Calculated properties

We ran r2SCAN+rVV10 on AgAsSe3F6 [C2/m] and found that its layer thickness between outermost nuclei is 7.68 Å, its layer spacing in the crystal is 7.64 Å and its shortest contact between layers is 2.76 Å. When In(TeO3)Br [P21/c] is calculated with r2SCAN+rVV10, the layer thickness between outermost nuclei is 6.97 Å, the layer spacing in the crystal is 8.34 Å and the shortest contact between layers is 3.60 Å. When Ge2AsS2 [C2/m] is calculated with r2SCAN+rVV10, the layer thickness between outermost nuclei is 6.86 Å, the layer spacing in the crystal is 9.51 Å and the shortest contact between layers is 3.49 Å. When TaTe2 [P-3m1] is calculated with r2SCAN+rVV10, the layer thickness between outermost nuclei is 3.59 Å, the layer strain when freed is 0.0 %, the layer spacing in the crystal is 6.91 Å and the shortest contact between layers is 3.95 Å. When InSe2 [#12] is calculated with r2SCAN+rVV10, the layer thickness between outermost nuclei is 8.07 Å, the layer spacing in the crystal is 11.00 Å and the shortest contact between layers is 3.75 Å. When CaSO4·2H2O [C2/c] is calculated with r2SCAN+rVV10, the layer thickness between outermost nuclei is 6.69 Å, the layer spacing in the crystal is 7.51 Å and the shortest contact between layers is 1.83 Å. When Ge2SiAs3 [#12] is calculated with r2SCAN+rVV10, the layer thickness between outermost nuclei is 4.92 Å, the layer spacing in the crystal is 6.87 Å and the shortest contact between layers is 3.57 Å. We ran r2SCAN+rVV10 on CdPb2O2IBr [#8] and found that its layer thickness between outermost nuclei is 4.27 Å, its layer spacing in the crystal is 6.89 Å and its shortest contact between layers is 3.77 Å.